Calculated properties

[r²SCAN] ordered ZnS₀.₅Se₀.₂₅Te₀.₂₅ in P3m1: orientationally averaged effective hole mass (harmonic average) = 0.328 mₑ
[r²SCAN+D3(BJ)] SnPtS2Se2 in C2/m: orientationally averaged effective hole mass (harmonic average) = 0.497 mₑ, median energy of optical transitions = 3.405 eV
[rev-vdW-DF2] HfSn4Se10 in P-3m1, -0.5% biaxial strain in the (0001) plane: orientationally averaged effective hole mass (harmonic average) = 0.643 mₑ, energy difference ΔE with respect to the unstrained lattice = 0.507 meV/atom, mean in-plane normal stress in the tension-positive convention = -0.596 GPa
[r²SCAN] InAg₃P₂O₈ in C2/m, (001) in-plane biaxial strain of +3%: orientationally averaged effective hole mass (harmonic average) = 2.561 mₑ, energy difference ΔE with respect to the unstrained lattice = 6.212 meV/atom, mean in-plane normal stress in the tension-positive convention = 2.893 GPa